Calculated properties

PBEsol on HSE06 bands + SOC run on wurtzite InN finished: basal-plane hole mobility at room temperature = 56.79 cm²/Vs, mobility of holes in the c direction at room temperature = 41.79 cm²/Vs, hole mobility at room temperature averaged over directions in the strained plane = 56.79 cm²/Vs, μp normal to the strained plane at room temperature = 41.79 cm²/Vs; vs measured: hole mobility = 30 cm²/(V s) (wurtzite, 300 K)
PBEsol on HSE06 bands + SOC run on delafossite AgInO₂ finished: basal-plane hole mobility at room temperature = 18.73 cm²/Vs, mobility of holes in the c direction at room temperature = 14.31 cm²/Vs, hole mobility at room temperature averaged over directions in the strained plane = 18.73 cm²/Vs, μp normal to the strained plane at room temperature = 14.31 cm²/Vs
PBEsol on HSE06 bands + SOC run on AlB₂N₃ in I4̄m2 finished: basal-plane hole mobility at room temperature = 87.57 cm²/Vs, mobility of holes in the c direction at room temperature = 66.45 cm²/Vs, hole mobility at room temperature averaged over directions in the strained plane = 87.57 cm²/Vs, μp normal to the strained plane at room temperature = 66.45 cm²/Vs
PBEsol on HSE06 bands + SOC run on ordered Ga₀.₅Al₀.₅P in P4̄m2 finished: basal-plane hole mobility at room temperature = 135.3 cm²/Vs, mobility of holes in the c direction at room temperature = 128.2 cm²/Vs, hole mobility at room temperature averaged over directions in the strained plane = 135.3 cm²/Vs, μp normal to the strained plane at room temperature = 128.2 cm²/Vs
PBEsol on HSE06 bands + SOC run on Ga₂AlN₃ in I4̄m2 finished: basal-plane hole mobility at room temperature = 74.23 cm²/Vs, mobility of holes in the c direction at room temperature = 62.35 cm²/Vs, hole mobility at room temperature averaged over directions in the strained plane = 74.23 cm²/Vs, μp normal to the strained plane at room temperature = 62.35 cm²/Vs